Simulation summary

monoclinic HgV2O6 in C2/m was studied in r²SCAN, where its maximum Brillouin figure of merit n⁷p²/(ρv) equals 2841.5 10⁻⁹ m² s/kg.